Computed values

| crystal | space group | system | functional | remark | result |
|---|---|---|---|---|---|
| Mg5Pd10Si16 | F-43m | (100) surface, ending in Pd over 4 Si | r2SCAN | - | E_vac − E_F 4.38 eV |
| Zr3Ni4Bi4 | I-42m | - | r2SCAN | signs depend on the cell's orientation | NLO coefficient d14 -255 pm/V |